Computed values

Compound	Symmetry	System	Method	Result
tetragonal Pd6NiBi	P4/mmm, #123	-	PBEsol+DMFT	largest persistent d-electron local moment in the paramagnet 0.798 μ_B; largest instantaneous d-electron local moment 1.051 μ_B
monoclinic K2PuSbS4	P2/m, #10	-	hybrid DFT (HSE06)	calculated band gap 1.95 eV
rhombohedral Ca3MgSc3Se8	R-3m, #166	-	DFT (r2SCAN)	electric field gradient asymmetry η at the scandium nucleus 0.01; Sc quadrupolar coupling constant C_Q (absolute value) 6.11 MHz; highest ν_NQR(Sc) 1.31 MHz
o-hafnium dioxide	Pca21, #29	Re substitutional on Hf	r2SCAN with HSE06 band edges	unpaired electron count at charge -3 0.00
MnTiGeO6	P42nm	-	r2SCAN+U	phonon contribution to the Helmholtz free energy (T = 50 K) 79 meV/atom; phonon contribution to the Helmholtz free energy (T = 100 K) 78 meV/atom; phonon contribution to the Helmholtz free energy (T = 200 K) 73 meV/atom; phonon contribution to the Helmholtz free energy (T = 298 K) 62 meV/atom; phonon contribution to the Helmholtz free energy (T = 600 K) -7 meV/atom; phonon contribution to the Helmholtz free energy (T = 1000 K) -152 meV/atom
monoclinic C14H10Br2CoN2S2	P2/c, #13	-	r2SCAN+rVV10	E_form -0.05 eV atom⁻¹
trigonal Y2ScN3	P-3m1, #164	at 600 K	DFT (r2SCAN)	heat-carrier mean free path (median) 7.3 nm; median v_g of heat-carrying phonons 4.0 km/s; median relaxation time of heat-carrying phonons 1.9 ps
TiN(100) contact to ML MoSi2N4	-	-	r2SCAN+rVV10	unrelaxed work of adhesion 0.519 J/m^2; equilibrium interlayer distance d_eq 3.078 Å; work function Φ of the contact 2.814 eV; E_vac(with sheet) − E_vac(without sheet) 0.628 eV
scheelite cerium niobate	-	-	DFT (r2SCAN)	density 5.96 g cm⁻³; E_compound − E_competing phases -72 meV/atom; E_coh 7.01 eV atom⁻¹
hexagonal PaCuSi	P63/mmc, #194	-	DFT (r2SCAN)	ρ × λ (worst axis) 66.3 ×10⁻¹⁶ Ω m²
tetragonal Mg2CdZnSe4	I-42m, #121	interstitial H atom	r2SCAN+rVV10 with HSE06 band edges	(−1/+1) thermodynamic transition level above the valence band edge 1.75 eV; (−1/+1) thermodynamic transition level below the conduction band edge 0.97 eV
P63/mmc Mo2GaC(0001) on 4H SiC(0001)A	-	-	r2SCAN+rVV10	shortest interatomic distance across the interface 2.26 Å; interface dipole barrier 1.19 eV